DFT results

Q: What does r2SCAN give for rhombohedral YMgZn17 (space group #160)?
A: The Y 4d orbital occupancy per atom is 3.2, the barycentre of the filled part of the Y 4d band referenced to the Fermi energy is -2.16 eV, the Zn 3d orbital occupancy per atom is 10 and the barycentre of the filled part of the Zn 3d band referenced to the Fermi energy is -7.92 eV.

Q: What does r2SCAN give for tetragonal YIr2Zn4 (space group #136)?
A: The formation energy per atom is -0.45 eV/atom.

Q: What does r²SCAN and r²SCAN+rVV10 give for monoclinic BaAg2GeSe2S2 (space group #5)?
A: The highest linear electro-optical (Pockels) coefficient is 4.53 pm/V, the largest EO figure of merit n³r is 75.4 pm/V and the largest electro-optic n³r normalised to the permittivity along the field is 6.56 pm/V.

Q: What does r²SCAN+rVV10 with HSE06 band edges give for CdF2(110) (Fm-3m) on top of Y2SiO5(20-1) (C2/c)?
A: The VBO (film relative to the substrate) is -2.41 eV and the CBO (film relative to the substrate) is -3.74 eV.

Task: estimate the r2SCAN result for the (11-21) face of hexagonal TbPtIn (space group #189).
Answer: surface energy 1.17 J m⁻²

Task: estimate the r2SCAN result for monoclinic Hf2Zr4Ga3C3 (space group #15).
Answer: N(E_F) with SOC 0.30 per eV per atom

Task: estimate the r2SCAN result for hexagonal V3SnC2 (space group #194).
Answer: N(E_F) with SOC 0.62 per eV per atom

Task: estimate the r²SCAN+U+rVV10 result for tetragonal Cs3MnI5 (space group #140).
Answer: bulk modulus B_0 12 GPa

Task: estimate the r²SCAN+rVV10 result for Bi2GeS4 (space group Pnma).
Answer: Bi 6s orbital occupancy per atom 2.0, centroid of the occupied Bi 6s PDOS (E_VBM = 0) -10.16 eV, Bi 6p orbital occupancy per atom 2.2, Ge 4s orbital occupancy per atom 1.9, centroid of the occupied Ge 4s PDOS (E_VBM = 0) -6.31 eV and Ge 4p orbital occupancy per atom 1.8

Task: estimate the r2SCAN result for the (001) face of D023 MnPd3.
Answer: surface energy 1.72 J m⁻²

Task: estimate the r2SCAN result for monoclinic Ag4SiSe4 (space group #8).
Answer: m_e* 0.26 m0

Q: What does HSE06 give for Pr on Sr's site in SrCuScSe3 (space group P21/m) (remark: 4f levels left out)?
A: The (0/+1) level relative to the valence band maximum is 1.27 eV and the donor ionization energy (0/+1) is 0.03 eV.

Q: What does r²SCAN+U give for triclinic MgTaV2O6 (space group #1)?
A: The magnetic moment is 0.00 μB per atom.

Q: What does r2SCAN give for hexagonal Dy5Ru19P12 (space group #189)?
A: The bulk modulus B_0 is 225 GPa.

Q: What does r2SCAN give for KLiN2H4S2O6 (space group P21)?
A: The Fröhlich polaron constant α of conduction electrons is 3.51, the polaronic binding energy of a conduction electron is 163 meV, the e⁻ polaron eff. mass is 1.2 m0, the hole Fröhlich coupling constant is 14.1 and the ⟨ħω_LO⟩ is 44 meV.

Q: What does r2SCAN give for tetragonal ThMn2Ge2 (space group #139)?
A: The Th 6d orbital occupancy per atom is 3.0, the barycentre of the filled part of the Th 6d band referenced to the Fermi energy is -2.68 eV, the Th 5f orbital occupancy per atom is 0.5, the barycentre of the filled part of the Th 5f band referenced to the Fermi energy is -1.79 eV, the Mn 3d orbital occupancy per atom is 5.6 and the barycentre of the filled part of the Mn 3d band referenced to the Fermi energy is -3.10 eV.

Q: What does HSE06 give for the O–O complex (O_C–O_C) in 4H-SiC (remark: O_C–O_C(+4) may not be converged)?
A: The (+2/+4) level relative to the valence band maximum is 0.63 eV and the (+2/+4) level's depth below the conduction band minimum is 2.51 eV.

Q: What does HSE06 + spin-orbit coupling give for electrons in Ba2SrBN3 (space group P4/mmm)?
A: The maximum S²σ/τ at 300 K for abs(S) ≥ 100 μV/K is 3.5 ×10¹⁰ W/(m K² s) and the maximum S²σ/τ at 600 K for abs(S) ≥ 100 μV/K is 10 ×10¹⁰ W/(m K² s).

Task: estimate the r²SCAN+rVV10 result for C8H12Ag2FeN4O2S2 (space group P21/c).
Answer: volume per atom 11.5 Å³/atom

Q: What does r2SCAN give for the 119Sn Mössbauer spectrum of SnGeF6 (space group C2/c)?
A: The isomeric shift of Sn referred to CaSnO3 or SnO2 is 4.27 mm/s, the ΔE_Q(Sn) is 0.83 mm/s, the V_zz at the Sn nucleus is -10.0 ×10²¹ V/m² and the asymmetry parameter η of the Sn EFG tensor is 0.12.

Q: What does r2SCAN give for the (11-1) surface of Li7Zn4InSi4S16 (space group P2) (remark: perhaps lowered by a distortion)?
A: The surface energy is 0.28 J m⁻².

Task: estimate the r²SCAN+rVV10 result for rhombohedral Na2LiNpBr6 (space group #146).
Answer: formation energy relative to the convex hull 49 meV/atom, E_coh 3.57 eV/atom, volumetric mass density 4.34 g/cm^3 and DFT+SOC formation energy -1.774 eV/atom

Q: What does PBEsol give for Nb4Mo (space group I4/m)?
A: The electronic density of states near the Fermi level (within about 0.2 eV) is 1.124 states/eV per atom, the G_VRH is 41.18 GPa, the Young's modulus (Voigt–Reuss–Hill average) is 115.5 GPa, the C11 is 263.4 GPa, the C12 is 171.1 GPa and the C13 is 155.1 GPa.

Q: What does HISS+SOC give for orthorhombic Ca2AgAuCu2Si4 (space group #21)?
A: The calculated bandgap is 0.00 eV.

Task: estimate the r2SCAN result for NiPd3 (space group Pnnm).
Answer: Ni magnetic moment 1.20 Bohr magnetons

Q: What does r²SCAN+rVV10 give for the (10-13) face of trigonal LiSn2Te3 (space group #164)?
A: The work function φ is 4.64 eV.

Task: estimate the r²SCAN with HSE06 band edges result for Er on Ag's site in Ag2BeGeS4 (space group I-4) (site 2c at 0 0.5 0.25, in the growth that favours it most) (remark: further charges may be stable).
Answer: ΔH_f (E_F = E_VBM + E_g/2) 2.36 eV

Q: What does r²SCAN + spin-orbit coupling give for holes in orthorhombic Cu2CdSnSe2S2 (space group #42) (remark: The undoped crystal's own electrons and holes change the coefficient by 10 μV/K or more up to 10¹⁸ per cm³ at 300 K, up to 10¹⁹ at 600 K and up to 10²⁰ at 900 K, and the second set's often at heavier doping and lower temperature too. Those values, of which some even have their sign reversed, hang on the gap, and on giving electrons and holes the same relaxation time. r2SCAN usually makes a gap too narrow. HSE06 gives these bands a gap of 0.82 eV)?
A: The (PF/τ)_max (300 K) is 15 ×10¹⁰ W/(m K² s), the (PF/τ)_max (600 K) is 42 ×10¹⁰ W/(m K² s) and the (PF/τ)_max (900 K) is 66 ×10¹⁰ W/(m K² s).

Q: What does r2SCAN give for tetragonal Ca5PdPt2 (space group #140)?
A: The volume per atom is 25.8 Å³/atom.

Task: estimate the HISS result for a neutral Ge-on-Si antisite in La2Fe2GeSi (space group P4mm) (24-atom cell).
Answer: electronic density of states near the Fermi level (within about 0.4 eV) 0.615 states/eV per atom

Task: estimate the WC result for orthorhombic FeRhPt4 (space group #38).
Answer: electronic density of states near the Fermi level (within about 0.2 eV) 1.233 states/eV per atom, near-E_F spin polarization 16.98 % and maximum spin magnetic moment on a single atom 3.141 Bohr magnetons

Task: estimate the r2SCAN result for tetragonal LaAl12 (space group #139).
Answer: formation energy per atom -0.12 eV/atom